Calculated properties

* Ag8In8AsTe7S7At (P1, no. 1): HSEsol volume of the unit cell (Z = 1) 911.7 Å³
* Hf3Zr2MnGaSb2 (Amm2, no. 38): hybrid DFT (HSE06) volume of the unit cell (18 atoms) 386.9 Å³, volume per atom 21.50 Å³
* WS3 (P6/mmm, no. 191): PET-MAD-S 1.6 (machine-learned potential) volume of the unit cell (Z = 3) 325.1 Å³
* TlBa2PaO6 (C2/m, no. 12): DFT (r2SCAN) volume of the unit cell (20 atoms) 333.0 Å³
* Lu2CdS4 (Fd-3m): optB88-vdW volume of the unit cell (Z = 8) 1375 Å³
* Zr2ScNi3 (Immm, no. 71): MACE-MPA-0 (machine-learned potential) volume of the unit cell (Z = 2) 198.1 Å³, volume per atom 16.51 Å³
* RbNaZn2P2 (P-3m1): PET-OMat-S (machine-learned potential) volume of the unit cell (6 atoms) 142.0 Å³
* C6H24B2CrN2 (C2/c, no. 15): r2SCAN+rVV10 volume of the unit cell 1103 Å³, number of atoms in the cell 140